Computed values

Q: What does PBE give for MnMg2In (space group No. 225) (remark: another spin order may be lower)?
A: The total spin moment per formula unit is 3.86 μB.

Q: What does r2SCAN+rVV10 give for RhSbSe (space group P213)?
A: The total spin moment per formula unit is 0.00 μB.

Task: estimate the r²SCAN result for NdMg2FeO6 (space group No. 7) (remark: 4f moments left out).
Answer: total spin moment per formula unit 0.00 μB

Q: What does TPSS give for YVNO (space group No. 123)?
A: The total spin moment per formula unit is 0.00 μB.